First-principles data

C8H14CuN4O8 in No. 14 was studied in r2SCAN+rVV10, where its volume equals 8.9 Å³ per atom. Within r2SCAN with HSE06 band edges, Mg_Y in Ba2Y(CO3)2F3 in No. 60 (Δμ at the growth limit of lowest defect ΔHf) (remark: further charges may be stable) is found to have a formation energy with Fermi level in mid gap of -0.13 eV.